When Co4Mn9Po3 (space group Cmmm) is calculated with r2SCAN with spin-orbit coupling in second variation, the r2SCAN orbital moment on the atom with the largest magnetic moment is 0.052 μB.